DFT results

We ran r2SCAN+rVV10 with HSE06 band edges on a vertical HfSe<sub>3</sub>/PtSe<sub>2</sub> heterostructure of monolayers (remark: this method failed a lab check: barrier for holes) and found that its valence-band offset (PtSe<sub>2</sub> minus HfSe<sub>3</sub>) is -0.119 eV. When a vertical MoTeS/MoTe<sub>2</sub> heterostructure of monolayers is calculated with r2SCAN+rVV10 with HSE06 band edges (remark: this method failed a lab check: barrier for holes), the valence-band offset (MoTe<sub>2</sub> minus MoTeS) is 1.008 eV. We ran r2SCAN+rVV10 with HSE06 band edges on a vertical InOCl/ZrSe<sub>2</sub> heterostructure of monolayers (remark: this method failed a lab check: barrier for holes) and found that its valence-band offset (ZrSe<sub>2</sub> minus InOCl) is 2.69 eV. When a vertical WSeTe/WSSe heterostructure of monolayers is calculated with r2SCAN+rVV10 with HSE06 band edges (remark: this method failed a lab check: barrier for holes), the valence-band offset (WSSe minus WSeTe) is -0.549 eV. When ZrSeS on MoTe2 is calculated with r2SCAN+rVV10 with HSE06 band edges (remark: this method failed a lab check: barrier for holes), the valence-band offset (MoTe<sub>2</sub> minus ZrSeS) is 1.02 eV. When In2Se3-oct on PdS2 is calculated with r2SCAN+rVV10 with HSE06 band edges (remark: this method failed a lab check: barrier for holes), the valence-band offset (PdS<sub>2</sub> minus In<sub>2</sub>Se<sub>3</sub>-oct) is 0.618 eV. We ran r2SCAN+rVV10 with HSE06 band edges on a vertical BN/WTeSe heterostructure of monolayers (remark: this method failed a lab check: barrier for holes) and found that its valence-band offset (WTeSe minus BN) is 1.32 eV. When a vertical AlOCl/SnSb<sub>2</sub>Te<sub>4</sub> heterostructure of monolayers is calculated with r2SCAN+rVV10 with HSE06 band edges (remark: this method failed a lab check: barrier for holes), the valence-band offset (SnSb<sub>2</sub>Te<sub>4</sub> minus AlOCl) is 3.93 eV. When a vertical PtTeSe/PtSeTe heterostructure of monolayers is calculated with r2SCAN+rVV10 with HSE06 band edges (remark: this method failed a lab check: barrier for holes), the valence-band offset (PtSeTe minus PtTeSe) is 0.555 eV. We ran r2SCAN+rVV10 with HSE06 band edges on a vertical ZrNCl/BiClTe heterostructure of monolayers (remark: this method failed a lab check: barrier for holes) and found that its valence-band offset (BiClTe minus ZrNCl) is 1.461 eV. We ran r2SCAN+rVV10 with HSE06 band edges on a vertical SnSe<sub>2</sub>/GeI<sub>2</sub> heterostructure of monolayers (remark: this method failed a lab check: barrier for holes) and found that its valence-band offset (GeI<sub>2</sub> minus SnSe<sub>2</sub>) is 0.210 eV. We ran r2SCAN+rVV10 with HSE06 band edges on a vertical ZrSeS/ZrS<sub>2</sub> heterostructure of monolayers (remark: this method failed a lab check: barrier for holes) and found that its valence-band offset (ZrS<sub>2</sub> minus ZrSeS) is -0.743 eV. When a vertical SnSe<sub>2</sub>/ZrSe<sub>2</sub> heterostructure of monolayers is calculated with r2SCAN+rVV10 with HSE06 band edges (remark: this method failed a lab check: barrier for holes), the valence-band offset (ZrSe<sub>2</sub> minus SnSe<sub>2</sub>) is 0.525 eV. We ran r2SCAN+rVV10 with HSE06 band edges on MoTe2 on ZnPS3 (remark: this method failed a lab check: barrier for holes) and found that its valence-band offset (ZnPS<sub>3</sub> minus MoTe<sub>2</sub>) is -1.694 eV. When a vertical PdS<sub>2</sub>/GaSe heterostructure of monolayers is calculated with r2SCAN+rVV10 with HSE06 band edges (remark: this method failed a lab check: barrier for holes), the valence-band offset (GaSe minus PdS<sub>2</sub>) is -0.134 eV. When PtS2 on MoSTe is calculated with r2SCAN+rVV10 with HSE06 band edges (remark: this method failed a lab check: barrier for holes), the valence-band offset (MoSTe minus PtS<sub>2</sub>) is 1.99 eV. We ran r2SCAN+rVV10 with HSE06 band edges on MoSeS on BiOBr (remark: this method failed a lab check: barrier for holes) and found that its valence-band offset (BiOBr minus MoSeS) is -1.629 eV. We ran r2SCAN+rVV10 with HSE06 band edges on a vertical MoTeSe/PtSSe heterostructure of monolayers (remark: this method failed a lab check: barrier for holes) and found that its valence-band offset (PtSSe minus MoTeSe) is -0.264 eV. When a vertical WTeS/MoS<sub>2</sub> heterostructure of monolayers is calculated with r2SCAN+rVV10 with HSE06 band edges (remark: this method failed a lab check: barrier for holes), the valence-band offset (MoS<sub>2</sub> minus WTeS) is -0.206 eV. When a vertical PdS<sub>2</sub>/WSSe heterostructure of monolayers is calculated with r2SCAN+rVV10 with HSE06 band edges (remark: this method failed a lab check: barrier for holes), the valence-band offset (WSSe minus PdS<sub>2</sub>) is 0.958 eV. When a vertical ZrNCl/MoSi<sub>2</sub>N<sub>4</sub> heterostructure of monolayers is calculated with r2SCAN+rVV10 with HSE06 band edges (remark: this method failed a lab check: barrier for holes), the valence-band offset (MoSi<sub>2</sub>N<sub>4</sub> minus ZrNCl) is 1.463 eV. We ran r2SCAN+rVV10 with HSE06 band edges on a vertical ZnPS<sub>3</sub>/In2Se3-up heterostructure of monolayers (remark: this method failed a lab check: barrier for holes) and found that its valence-band offset (In<sub>2</sub>Se<sub>3</sub>-up minus ZnPS<sub>3</sub>) is -0.107 eV. When WTe2 on WTeS is calculated with r2SCAN+rVV10 with HSE06 band edges (remark: this method failed a lab check: barrier for holes), the valence-band offset (WTeS minus WTe<sub>2</sub>) is -1.222 eV. When MoSTe on HfNBr is calculated with r2SCAN+rVV10 with HSE06 band edges (remark: this method failed a lab check: barrier for holes), the valence-band offset (HfNBr minus MoSTe) is -2.29 eV.